{"compound": "Co4Fe3O8Zn", "space_group": "Pmm2", "method": "r²SCAN", "largest atomic magnetic moment [μ_B]": 3.49, "magnetization [T]": 0.00}